Simulation summary

hybrid DFT (HSE06) gives At6 Fr2 Nb1 (space group I4/mmm) a largest sphere-integrated Nb moment magnitude of 0.82 Bohr magnetons.